Computed values

orthorhombic KSbF₆ (Cmcm) | DFT-PBE | total spin moment: 0.00 μB/formula unit
triclinic NbCr₃O₇ (P1̄) | DFT-r2SCAN (remark: another spin order may be lower) | total spin moment: 9.00 μB/formula unit
cubic Ti₂Er₂O₇ (Fd3̄m) | DFT-r2SCAN (remark: 4f moments left out) | total spin moment: 0.00 μB/formula unit
Na15Al17Se32 (P1) | DFT-r2SCAN | total spin moment: 0.00 μB/formula unit